First-principles data

Formula; Space group; Theory; Result
orthorhombic palladium platinum sulfide (Pd3PtS4); Fmmm, orthorhombic; r2SCAN+rVV10; "cell volume V 594.8 Å³; number of atoms in the cell 32"
cubic calcium palladium telluride (CaPdTe); F-43m, cubic; B1WC; "cell volume V (12 atoms) 284.0 Å³; volume per atom 23.67 Å³"
orthorhombic Pb4Hf2Sb2O13; Imm2, orthorhombic; SevenNet-l3i5 (machine-learned potential); "cell volume V 623.2 Å³; number of formula units Z 2"
orthorhombic TaPdGeSi; Pmn2_1, orthorhombic; r2SCAN meta-GGA; "cell volume V (Z = 2) 128.3 Å³; volume per atom 16.04 Å³"
beta-GaSe; -; r2SCAN+D3(BJ); cell volume V (8 atoms) 196.2 Å³
trigonal lanthanum lutetium aluminum oxide (LaLuAl2O6); P-3m1, trigonal; MACE-MPA-0 (machine-learned potential); "cell volume V 124.8 Å³; number of atoms in the cell 10"
K2UO4; Cmmm; MS-PBEl; cell volume V (14 atoms) 311.4 Å³
hexagonal ordered Hf0.5Zr0.5B2; P6/mmm, hexagonal; r2SCAN meta-GGA; "cell volume V 60.48 Å³; number of atoms in the cell 6; volume per atom 10.08 Å³"